WC(112̄0) grown on SrZnO₂(001) was studied in r2SCAN+rVV10, where its minimum interfacial distance equals 1.90 Å and its interfacial dipole energy equals 1.50 eV.
Al₃IrMg₂ [R3̄m, No. 166] was studied in r²SCAN, where its ε_2^inter(3 eV) equals 14 and its ε_2^inter(5 eV) equals 7.5.